Computed values

Formula  Symmetry  Functional  Result
Li4SbVO6  C2  PET-OMat-S (machine-learned potential)  volume of the unit cell (24 atoms) 232.4 Å³
LaScAl2O6  P4/mmm, tetragonal  r²SCAN  volume of the unit cell (10 atoms) 101.3 Å³
ilmenite CdSnO3  R-3  MACE-MPA-0+D3(BJ) (machine-learned potential)  volume of the unit cell (hexagonal axes) 397.0 Å³; number of formula units Z 6
LiAlSi2O6  C222, orthorhombic  r²SCAN  volume of the unit cell 260.3 Å³; number of formula units Z 2
LaPt2SnP  P4/nmm, tetragonal  r²SCAN  volume of the unit cell 204.6 Å³; number of formula units Z 2
Li2MgSnSe4  P2/m  HSE  volume of the unit cell 166.7 Å³; number of formula units Z 1; volume per atom 20.84 Å³
Zr2InC MAX phase  -  optB86b-vdW  volume of the unit cell (8 atoms) 145.6 Å³
AuScTe2  P4/mmm  GGA-PBE  volume of the unit cell (4 atoms) 92.76 Å³
CrMn6GaN2  P4/mmm, tetragonal  r²SCAN  volume of the unit cell 125.7 Å³; number of atoms in the cell 10
Pt2Se  P21/m, monoclinic  r2SCAN+rVV10  volume of the unit cell (Z = 24) 1312 Å³
MgTe  Cmc21, orthorhombic  PET-OMAD-S (machine-learned potential)  volume of the unit cell (Z = 4) 266.7 Å³
Zn4SnGe3N8  P1, triclinic  r²SCAN  volume of the unit cell (16 atoms) 190.4 Å³
Hg2CdZnS4  P-4m2, tetragonal  r²SCAN  volume of the unit cell 385.9 Å³; number of formula units Z 2
Ge2As2S6ClF  P-1  HSE06+D3  volume of the unit cell 577.0 Å³; number of formula units Z 2; volume per atom 24.04 Å³
ScAlB2N4  Pm, monoclinic  GGA-PBEsol  volume of the unit cell 70.04 Å³; number of formula units Z 1; volume per atom 8.755 Å³
Sr2LuTaO6  R-3, rhombohedral  r2SCAN+rVV10  volume of the unit cell (hexagonal axes, 30 atoms) 412.8 Å³
rock-salt NaF  -  GGA-PBEsol  volume of the unit cell 99.13 Å³; number of formula units Z 4
Zr3CN2  Immm, orthorhombic  r²SCAN  volume of the unit cell 148.8 Å³; number of formula units Z 2; volume per atom 12.40 Å³
Ti2Ga  P63/mmc  revPBE  volume of the unit cell (6 atoms) 99.23 Å³
Au2HgSiSTe2Se  Cm, monoclinic  GGA-PBEsol  volume of the unit cell 419.8 Å³; number of atoms in the cell 16
LiCa4B3N6  Im-3m, cubic  SOGGA11-X  volume of the unit cell 361.2 Å³; number of atoms in the cell 28
Ga2Al3PAs4  Imm2, orthorhombic  HSE  volume of the unit cell 448.5 Å³; number of formula units Z 2
AlSe2  C2/m, monoclinic  rVV10  volume of the unit cell (Z = 4) 278.4 Å³
Zn2P2O7  C2  HSE  volume of the unit cell (22 atoms) 321.6 Å³; volume per atom 14.62 Å³
Cs2InCrCl6  Fm-3m  r2SCAN+U+rVV10  volume of the unit cell (Z = 4) 1166 Å³; volume per atom 29.14 Å³
BaAl2Te4  P4/nbm, tetragonal  r2SCAN+rVV10  volume of the unit cell 490.6 Å³; number of atoms in the cell 14
KSrNbSe4  P21/m, monoclinic  r2SCAN+rVV10  volume of the unit cell 434.1 Å³; number of formula units Z 2; volume per atom 31.01 Å³
SrPtSb  P63/mmc, hexagonal  BEEF-vdW  volume of the unit cell (6 atoms) 169.1 Å³
PtCo2Cu3  P-6m2  GGA-PBEsol  volume of the unit cell (Z = 1) 71.80 Å³; volume per atom 11.97 Å³
Hf2PtS4Se2  C2/m, monoclinic  r2SCAN+D3(BJ)  volume of the unit cell 401.5 Å³; number of atoms in the cell 18
Fe3V3O8  R-3m  r²SCAN  volume of the unit cell (hexagonal axes) 441.4 Å³; number of formula units Z 3; volume per atom 10.51 Å³
Hf3W3C5N  P31m  r²SCAN  volume of the unit cell (12 atoms) 136.9 Å³